DFT results

## half-Heusler LiInSn in No. 216
the relaxation of a second structure type (r2SCAN) results
Eg(ZrBeSi-type) − Eg(original phase) at the DFT level: 0.00 eV
volume difference of the ZrBeSi-type polymorph relative to the original structure: -5.7 %